{"formula": "Cs2AgBiF6", "sg": "Fm-3m", "xc": "r²SCAN shifted to the HSE06 gap", "onset of direct absorption at 10 per μm [eV]": 5.17, "direct absorption at 589 nm [per μm]": 0.00, "efficiency of an ideal solar cell 0.5 μm thick by direct absorption [%]": 0.0}
{"formula": "PbUF6", "sg": "Fm-3m", "xc": "r²SCAN+U shifted to the HSE06 gap", "onset of direct absorption at 10 per μm [eV]": 6.37, "direct absorption at 589 nm [per μm]": 0.00, "efficiency of an ideal solar cell 0.5 μm thick by direct absorption [%]": 0.2}
{"formula": "rock-salt lithium iodide", "xc": "r²SCAN+rVV10 shifted to the HSE06 gap", "onset of direct absorption at 10 per μm [eV]": 5.77, "direct absorption at 589 nm [per μm]": 0.00, "efficiency of an ideal solar cell 0.5 μm thick by direct absorption [%]": 0.0}
{"formula": "Cs2UBr6 (cesium hexabromouranate(IV))", "sg": "Fm-3m", "xc": "r²SCAN+U shifted to the HSE06 gap", "onset of direct absorption at 10 per μm [eV]": 5.15, "direct absorption at 589 nm [per μm]": 0.00, "efficiency of an ideal solar cell 0.5 μm thick by direct absorption [%]": 0.9}
{"formula": "CaFeCmHfO6", "sg": "F-43m", "xc": "r²SCAN+U shifted to the HSE06 gap", "onset of direct absorption at 10 per μm [eV]": 5.08, "direct absorption at 589 nm [per μm]": 0.00, "efficiency of an ideal solar cell 0.5 μm thick by direct absorption [%]": 0.3}
{"formula": "Cs2KScF6", "sg": "Fm-3m", "xc": "r²SCAN shifted to the HSE06 gap", "onset of direct absorption at 10 per μm [eV]": 9.36, "direct absorption at 589 nm [per μm]": 0.00, "efficiency of an ideal solar cell 0.5 μm thick by direct absorption [%]": 0.0}
{"formula": "Rb3SbS3", "sg": "P213", "xc": "r²SCAN+rVV10 shifted to the HSE06 gap", "onset of direct absorption at 10 per μm [eV]": 3.67, "direct absorption at 589 nm [per μm]": 0.00, "efficiency of an ideal solar cell 0.5 μm thick by direct absorption [%]": 0.6}
{"formula": "FrTaN2", "sg": "Fd-3m", "xc": "r²SCAN shifted to the HSE06 gap", "onset of direct absorption at 10 per μm [eV]": 3.36, "direct absorption at 589 nm [per μm]": 0.00, "efficiency of an ideal solar cell 0.5 μm thick by direct absorption [%]": 3.2}
{"formula": "K3LiCu2F9", "sg": "P-3m1", "xc": "r²SCAN shifted to the HSE06 gap", "onset of direct absorption at 10 per μm [eV]": 1.11}
{"formula": "Cs2ThBr6", "sg": "Fm-3m", "xc": "r²SCAN+rVV10 shifted to the HSE06 gap", "onset of direct absorption at 10 per μm [eV]": 5.55, "direct absorption at 589 nm [per μm]": 0.00, "efficiency of an ideal solar cell 0.5 μm thick by direct absorption [%]": 0.0}
{"formula": "elpasolite Cs2NaYBr6", "xc": "r²SCAN+rVV10 shifted to the HSE06 gap", "onset of direct absorption at 10 per μm [eV]": 5.80, "direct absorption at 589 nm [per μm]": 0.00, "efficiency of an ideal solar cell 0.5 μm thick by direct absorption [%]": 0.0}